DFT results

Crystal; Symmetry; Functional; Remark; Total magnetic moment [μB per formula unit]
Zr3Fe3Mn2Y4Sr4O24; Cc, monoclinic; DFT (r2SCAN); -; 0.00
Sc3TiN4 (scandium titanium nitride); Cmmm, orthorhombic; DFT (r2SCAN); -; 0.00
RuBaO2N; P4/mmm, tetragonal; r2SCAN+rVV10; -; 0.00
MoHg7Mg7LiSe8S8; Pm, monoclinic; r2SCAN+rVV10; -; 0.00
PmHBr2; P63/mmc, hexagonal; rev-vdW-DF2; 4f moments left out; 0.00
Cs2Pa2PuTe6; C2/m; r2SCAN+rVV10; -; 8.00
Mn15SrTeS15; R3m, rhombohedral; hybrid DFT (HSE06); -; 5.00
RbK2HoP2O8; P-3m1, trigonal; DFT (r2SCAN); 4f moments left out; 0.00
Ba4Au7BF32; P1, triclinic; DFT (r2SCAN); -; 0.00
Cu6SI4; P3m1, trigonal; r2SCAN+D3; -; 0.00
K11Na10Cl21 (potassium sodium chloride); C2/m, monoclinic; r2SCAN+rVV10; -; 0.00
inverse Heusler SnNiMn2; -; LDA (VWN); not the ground state; 6.58